When RbCaVI4Cl2 (C2) is calculated with PBEsol (remark: another spin order may be lower), the total magnetic moment is 2.00 μB per formula unit.
When CsCeCuS3 (Cmcm) is calculated with r²SCAN+rVV10, the net magnetic moment is 0.00 μB/formula unit.
We ran revTPSS on Fe4Co5Ni (P4/mmm) (remark: another spin order may be lower) and found that its total spin moment is 20.52 μB/formula unit.
When MgInN2 (I-42d) is calculated with r²SCAN+rVV10, the net magnetic moment is 1.0 μB/formula unit.
We ran r²SCAN on Ca4Bi2O7 (P2) and found that its total magnetic moment is 0.00 μB per formula unit.
When Co2Ag2Rh3 (Cm) is calculated with HSEsol (remark: doubtful: the cell isn't fully relaxed; another spin order may be lower), the net magnetic moment is 7.35 μB/formula unit.
When NaTiW3Si8N16 (P-6m2) is calculated with r²SCAN, the total spin moment per formula unit is 0.00 μB.
When BaCaSi4 (I-4m2) is calculated with r²SCAN, the net moment is 0.00 μB/formula unit.